Calculated properties

r²SCAN+rVV10 gives the NbB(010) (Cmcm)/MgO(100) (Fm-3m) interface (remark: this method failed a lab check: work of separation) a work of separation of 1.03 J m⁻².